Q: What does r2SCAN+U and HSE06 give for Sr$_6$Co$_5$O$_{15}$ (space group C2, no. 5)?
A: The total (electronic + ionic) dielectric constant is 21.

Q: What does vdW-DF-C09 give for HgAg2SiS4 (space group I-42m)?
A: The average volume per atom is 22 Å³/atom.

Q: What does r2SCAN give for NiSbSn (space group R$\bar{3}$m, no. 166) (-1% biaxial strain in the (0001) plane)?
A: The lattice parameter along the a axis is 4.477 Å, the c-axis length is 21.57 Å, the crystallographic density D$_x$ is 7.962 g/cm³, the mean distance to the closest neighbouring atom is 2.692 Å, the d$_{min}$(Sn–first shell) is 2.680 Å and the longest Sn bond length in the first coordination shell is 3.128 Å.

Task: estimate the r2SCAN+rVV10 result for the (001) surface of monoclinic RbCuZrTe3 (space group P21/m, monoclinic) (remark: about 2.5 eV less on a face of like energy).
Answer: CBM depth below vacuum (semi-local functional) 4.58 eV and VBM depth below vacuum (semi-local functional) 4.71 eV